Simulation summary

compound; space group; functional; ωp [eV]; square root of the mean-square Fermi velocity [×10⁵ m/s]; resistivity–mean free path product (ρλ) [×10⁻¹⁶ Ω m²]; lowest plasma frequency ωp [eV]; largest principal plasma frequency [eV]; product of resistivity and electron mean free path along the most favourable axis [×10⁻¹⁶ Ω m²]
Sc2FeAl4Si2; #139; r²SCAN; 2.58; 3.22; 26.0; 2.53; 2.60; 24.3
VCrMn; #99; r²SCAN; 3.24; 3.32; 19.6; 2.65; 3.50; 16.8
Ca2BiF2; I4/mmm; r²SCAN; 4.88; 12.4; 25.6; 0.11; 5.98; 17.1
Y5Ru4Pt; #123; r²SCAN; 5.25; 6.56; 12.4; 5.09; 5.34; 11.8
V5Ir4Pd; P4/mmm; r²SCAN; 5.07; 3.80; 7.96; 3.78; 5.61; 6.45
SrCa3Sn12; #123; r²SCAN; 4.72; 9.32; 22.3; 4.70; 4.74; 22.3
TiPtCuAu; #119; r²SCAN; 2.05; 2.67; 41.8; 1.17; 2.37; 33.9
LaCu2; P6/mmm; r²SCAN; 5.28; 6.24; 11.4; 4.34; 5.70; 9.96
Ba3In2SnBi6; #164; r2SCAN+rVV10; 4.10; 7.98; 24.3; 2.25; 4.77; 18.6
NiPt2Ag; #166; r²SCAN; 6.90; 6.36; 7.67; 5.30; 7.58; 6.46
Y3Cu; #62; r²SCAN; 1.43; 1.39; 36.1; 1.22; 1.56; 31.5
Rb4Ag3F10; #139; r²SCAN; 2.38; 3.99; 35.6; 0.05; 2.92; 23.7